## TbOCl (space group P4/nmm, No. 129)
r2SCAN results
remark: 4f levels left out
ΔE_hull: 0.0 meV atom⁻¹
crystal density: 6.86 g/cc

## GaTeSe2 (space group P1, No. 1)
r2SCAN+rVV10 results
ΔE_hull: 104 meV atom⁻¹
cohesive energy: 3.08 eV/atom
crystal density: 5.15 g/cc
formation energy per atom including spin-orbit coupling: -0.339 eV/atom